Simulation summary

- AgZnAlF₆ [P3̄1c, #163]: DFT-r2SCAN rigidity modulus 18.5 GPa, modulus of elasticity 50.3 GPa, Poisson's ratio ν 0.36, mass density 4.42 g/cc, bulk modulus of elasticity 51.9 GPa, elastic anisotropy index Aᵁ 1.5
- wurtzite BeTe: DFT-r2SCAN rigidity modulus 42 GPa, modulus of elasticity 103 GPa
- Y₈As₃S₄ [C2/m, #12]: DFT-r2SCAN rigidity modulus 53.6 GPa, modulus of elasticity 133 GPa, Poisson's ratio ν 0.24, mass density 4.95 g/cc, bulk modulus of elasticity 83.9 GPa, elastic anisotropy index Aᵁ 0.70
- La₆OsO₁₂ [R3̄, #148]: DFT-r2SCAN rigidity modulus 52 GPa, modulus of elasticity 138 GPa
- MnNi₂Pd₆ [C2/m, #12]: DFT-r2SCAN rigidity modulus 65.3 GPa, modulus of elasticity 173 GPa, Poisson's ratio ν 0.33, mass density 10.6 g/cc, bulk modulus of elasticity 167 GPa, elastic anisotropy index Aᵁ 1.1
- Ag₃PdF₈ [R3̄m, #166]: DFT-r2SCAN rigidity modulus 16.6 GPa, modulus of elasticity 46.1 GPa, Poisson's ratio ν 0.39, mass density 5.88 g/cc, bulk modulus of elasticity 69.2 GPa, elastic anisotropy index Aᵁ 1.7
- LaIrPtAl₂ [P4/nmm, #129]: DFT-r2SCAN rigidity modulus 43.1 GPa, modulus of elasticity 117 GPa, Poisson's ratio ν 0.35, mass density 10.1 g/cc, bulk modulus of elasticity 132 GPa, elastic anisotropy index Aᵁ 0.02
- CsNi₂₀Sn₄Te₈ [Cmmm, #65]: r2SCAN+rVV10 rigidity modulus 17 GPa, modulus of elasticity 42 GPa